{"compound": "cubic Sc2O3", "system": "F_{O}", "method": "HSE", "zero-phonon line energy E_ZPL for capture of a hole by the defect with charge 0 [eV]": 5.38, "Franck–Condon relaxation energy on hole trapping by the 0 charge state [eV]": 1.17, "avg. phonon energy (h⁺ capture at q = 0) [meV]": 61, "S (Huang–Rhys, lower bound) for h⁺ capture at q = 0": 19.2, "crossing-point barrier for nonradiative multiphonon hole capture by the center in charge state 0 [eV]": 3.77, "photoluminescence peak energy for radiative recombination of a valence-band hole with the defect in charge state 0 [eV]": 4.21}
{"compound": "rhombohedral Sc3InS6", "space_group": "R3", "system": "Cr_{Sc}, 3a site at (0, 0, 0.2)", "method": "r2SCAN with HSE06 band edges", "zero-phonon line energy E_ZPL for capture of a hole by the defect with charge -1 [eV]": 2.11, "Franck–Condon relaxation energy on hole trapping by the -1 charge state [eV]": 0.35, "avg. phonon energy (h⁺ capture at q = -1) [meV]": 34, "S (Huang–Rhys, lower bound) for h⁺ capture at q = -1": 10.1, "crossing-point barrier for nonradiative multiphonon hole capture by the center in charge state -1 [eV]": 2.26, "photoluminescence peak energy for radiative recombination of a valence-band hole with the defect in charge state -1 [eV]": 1.76}
{"compound": "Ba2Si3O8", "space_group": "P21/c", "system": "N on O's site, site 4e at 0.5 0.65 0.71", "method": "r2SCAN with HSE06 band edges", "no-phonon line energy for electron trapping by the defect in charge state 0 [eV]": 4.09, "E_rel (e⁻ capture at q = 0) [eV]": 1.37, "mean energy of the phonons coupled to electron capture by a center of charge 0 [meV]": 86, "lower bound on the electron–phonon coupling strength (Huang–Rhys S) for electron capture at defect charge 0": 16.0, "peak photon energy emitted if electron capture by the 0 charge state is radiative [eV]": 2.72}
{"compound": "rhombohedral ZnTiF6", "space_group": "R-3", "system": "Nb_{Ti}", "method": "r2SCAN with HSE06 band edges", "remark": "further charges may be stable", "zero-phonon line energy E_ZPL for capture of a hole by the defect with charge 0 [eV]": 5.16, "Franck–Condon relaxation energy on hole trapping by the 0 charge state [eV]": 1.17, "avg. phonon energy (h⁺ capture at q = 0) [meV]": 71, "S (Huang–Rhys, lower bound) for h⁺ capture at q = 0": 16.5, "photoluminescence peak energy for radiative recombination of a valence-band hole with the defect in charge state 0 [eV]": 3.99}
{"compound": "Aurivillius-phase SrBi2Ta2O9", "space_group": "Cmc21", "system": "V_{Sr}", "method": "r2SCAN with HSE06 band edges", "remark": "further charges may be stable", "no-phonon line energy for electron trapping by the defect in charge state -1 [eV]": 2.83, "E_rel (e⁻ capture at q = -1) [eV]": 1.30, "mean energy of the phonons coupled to electron capture by a center of charge -1 [meV]": 52, "lower bound on the electron–phonon coupling strength (Huang–Rhys S) for electron capture at defect charge -1": 24.8, "classical electron capture barrier ΔE_b (initial charge -1) [eV]": 0.45, "peak photon energy emitted if electron capture by the -1 charge state is radiative [eV]": 1.53}
{"compound": "alpha-As2Se3", "system": "Br_{Se}, atomic position 4e: 0.13, 0.62, 0.6", "method": "r2SCAN+rVV10 with HSE06 band edges", "zero-phonon line energy E_ZPL for capture of a hole by the defect with charge 0 [eV]": 1.03, "Franck–Condon relaxation energy on hole trapping by the 0 charge state [eV]": 0.41, "avg. phonon energy (h⁺ capture at q = 0) [meV]": 11, "S (Huang–Rhys, lower bound) for h⁺ capture at q = 0": 36.6, "crossing-point barrier for nonradiative multiphonon hole capture by the center in charge state 0 [eV]": 0.24, "photoluminescence peak energy for radiative recombination of a valence-band hole with the defect in charge state 0 [eV]": 0.62}
{"compound": "orthorhombic Sm(SeO3)Cl", "space_group": "Pnma", "system": "F_{O}, crystallographic site 4c, frac. coords. [0.25, 0.25, 0.81]", "method": "r2SCAN with HSE06 band edges", "remark": "further charges may be stable", "no-phonon line energy for electron trapping by the defect in charge state +1 [eV]": 3.27, "E_rel (e⁻ capture at q = +1) [eV]": 1.92, "mean energy of the phonons coupled to electron capture by a center of charge +1 [meV]": 55, "lower bound on the electron–phonon coupling strength (Huang–Rhys S) for electron capture at defect charge +1": 35.1, "classical electron capture barrier ΔE_b (initial charge +1) [eV]": 0.24, "peak photon energy emitted if electron capture by the +1 charge state is radiative [eV]": 1.35}
{"compound": "Ba3(AsO4)2", "space_group": "R-3m", "system": "F on O's site, site 6c at 0 0 0.33", "method": "r2SCAN with HSE06 band edges", "zero-phonon line energy E_ZPL for capture of a hole by the defect with charge -1 [eV]": 3.18, "Franck–Condon relaxation energy on hole trapping by the -1 charge state [eV]": 1.47, "avg. phonon energy (h⁺ capture at q = -1) [meV]": 49, "S (Huang–Rhys, lower bound) for h⁺ capture at q = -1": 29.8, "crossing-point barrier for nonradiative multiphonon hole capture by the center in charge state -1 [eV]": 0.50, "photoluminescence peak energy for radiative recombination of a valence-band hole with the defect in charge state -1 [eV]": 1.72}
{"compound": "tetragonal Y2Mo3O12", "space_group": "P-421m", "system": "V_{O}, on the 8f position with (x, y, z) = (0.04, 0.81, 0.1)", "method": "r2SCAN with HSE06 band edges", "remark": "further charges may be stable", "zero-phonon line energy E_ZPL for capture of a hole by the defect with charge +1 [eV]": 3.32, "Franck–Condon relaxation energy on hole trapping by the +1 charge state [eV]": 1.17, "avg. phonon energy (h⁺ capture at q = +1) [meV]": 73, "S (Huang–Rhys, lower bound) for h⁺ capture at q = +1": 16.1, "crossing-point barrier for nonradiative multiphonon hole capture by the center in charge state +1 [eV]": 0.98, "photoluminescence peak energy for radiative recombination of a valence-band hole with the defect in charge state +1 [eV]": 2.15}
{"compound": "SrMg2S3", "space_group": "P-3m1", "system": "Sr on Mg's site", "method": "r2SCAN with HSE06 band edges", "no-phonon line energy for electron trapping by the defect in charge state +1 [eV]": 3.37, "E_rel (e⁻ capture at q = +1) [eV]": 0.94, "mean energy of the phonons coupled to electron capture by a center of charge +1 [meV]": 30, "lower bound on the electron–phonon coupling strength (Huang–Rhys S) for electron capture at defect charge +1": 31.7, "classical electron capture barrier ΔE_b (initial charge +1) [eV]": 1.55, "peak photon energy emitted if electron capture by the +1 charge state is radiative [eV]": 2.42}
{"compound": "triclinic SrSbS2F", "space_group": "P-1", "system": "N_{S}, on the 2i (0.16, 0.38, 0.38) site", "method": "r2SCAN+rVV10 with HSE06 band edges", "zero-phonon line energy E_ZPL for capture of a hole by the defect with charge -1 [eV]": 1.16, "Franck–Condon relaxation energy on hole trapping by the -1 charge state [eV]": 0.46, "avg. phonon energy (h⁺ capture at q = -1) [meV]": 27, "S (Huang–Rhys, lower bound) for h⁺ capture at q = -1": 17.2, "crossing-point barrier for nonradiative multiphonon hole capture by the center in charge state -1 [eV]": 0.27, "photoluminescence peak energy for radiative recombination of a valence-band hole with the defect in charge state -1 [eV]": 0.70}
{"compound": "tetragonal TiSnO4", "space_group": "I41md", "system": "N_{O}, 8b (0, 0.2, 0.24)", "method": "r2SCAN with HSE06 band edges", "no-phonon line energy for electron trapping by the defect in charge state 0 [eV]": 1.82, "E_rel (e⁻ capture at q = 0) [eV]": 1.22, "mean energy of the phonons coupled to electron capture by a center of charge 0 [meV]": 59, "lower bound on the electron–phonon coupling strength (Huang–Rhys S) for electron capture at defect charge 0": 20.7, "classical electron capture barrier ΔE_b (initial charge 0) [eV]": 0.08}